compound  symmetry  functional  M_tot [μB per formula unit]
Ni6FeTi  Fm-3m  r²SCAN  5.46